Computed values

At the r2SCAN with HSE06 band edges level, a calcium dopant on a potassium site in alpha-KHF$_{2}$ (space group I4/mcm, #140) (remark: further charges may be stable) shows a (+/0) donor level above the valence band of 8.62 eV and a donor ionization energy (+/0) of 0.78 eV.
At the r2SCAN+rVV10 level, Lu$_{2}$Sn$_{2}$O$_{7}$(110) (Fd$\bar{3}$m) covered by ZrSi(001) (Cmcm) (remark: this method failed a lab check: work of separation) shows an ideal work of separation (W$_{sep}$) of 2.07 J/m².